DFT results

Calculations on Ba3WO6 [Fm-3m] with DFT (r2SCAN) yield a net moment per formula unit of 0.00 μB.
Calculations on PtSi64 [R-3m, #166] with DFT (r2SCAN) yield a net magnetic moment per formula unit of 0.00 μB.
Calculations on RbMg4As2P [P4/mmm, #123] with r2SCAN+rVV10 yield a total spin moment of 0.00 μB per formula unit.
With DFT (r2SCAN), we obtain for V3C [C222_1, #20] a total magnetic moment per formula unit of 0.00 μB.
With DFT (r2SCAN), we obtain for Sc2Fe3Co [R-3m, #166] a net magnetic moment of 6.79 μB per formula unit.
Calculations on Ba2Nb3O9 [P-3m1, #164] with DFT (r2SCAN) yield a magnetic moment of 0.00 μB/formula unit.
Calculations on Mg7VO8 [P4/mmm] with r2SCAN+U yield a total magnetic moment of 0.00 μB per formula unit.
Calculations on PrMoO4 [C2/c] with r2SCAN+U (remark: 4f moments left out) yield a magnetic moment of 0.00 μB per formula unit.
Calculations on Ba2CaRuFe2O9 [P-3m1, #164] with r2SCAN+SOC (remark: another spin order may be lower) yield a magnetic moment per formula unit of 11.63 μB.
With DFT (r2SCAN), we obtain for Nd2InGe2 [P4/mbm, #127] (remark: 4f moments left out) a magnetic moment of 0.00 μB/formula unit.
Calculations on Y5Si2 [Pnma, #62] with DFT (r2SCAN) (remark: the magnetic order is undecided) yield a net moment of 1.58 μB per formula unit.
Calculations on VSnS2Te2 [P3m1, #156] with HISS (remark: another spin order may be lower) yield a net magnetic moment of 1.33 μB per formula unit.
Calculations on TeO2 [P41212] with r2SCAN+rVV10 yield a net magnetic moment per formula unit of 0.00 μB.
Calculations on AuFeI4 [I-4, #82] with rev-vdW-DF2 (remark: not the ground state) yield a magnetic moment per formula unit of 4.90 μB.
Calculations on Bi3SbS6 [P2_1/m, #11] with hybrid DFT (HSE06) yield a net moment per formula unit of 0.00 μB.
Calculations on PdTi16V7O40 [P-1, #2] with hybrid DFT (HSE06) (remark: the magnetic order is undecided) yield a total magnetic moment of 7.00 μB per formula unit.
Calculations on Bi2CoRhO6 [C2/m, #12] with DFT (r2SCAN) yield a total magnetic moment of 0.00 μB per formula unit.
With vdW-DF, we obtain for L10 FeNi [P4/mmm] a magnetic moment per formula unit of 3.20 μB.
Calculations on ErSi2 [P6/mmm] with PBEsol+U (remark: not the ground state; doubtful: the run may have ended in a false, metastable or unconverged electronic or spin state) yield a total magnetic moment per formula unit of 2.09 μB.
Calculations on Mo2Te3Se [P3m1, #156] with HSE06+D3 yield a magnetic moment of 0.00 μB per formula unit.
With DFT (r2SCAN), we obtain for Cd31TiO16Te16 [C2, #5] (remark: the magnetic order is undecided) a total magnetic moment of 1.01 μB per formula unit.
With DFT (r2SCAN), we obtain for HfOSe [P2_13, #198] a total spin moment of 0.00 μB/formula unit.
Calculations on TmAgSe2 [P212121] with DFT (PBEsol) (remark: other calculations of this phase find no net moment) yield a magnetic moment per formula unit of 1.79 μB.
With r2SCAN+rVV10, we obtain for NaBa2Cd2Bi4 [Cmce, #64] a total magnetic moment of 0.00 μB/formula unit.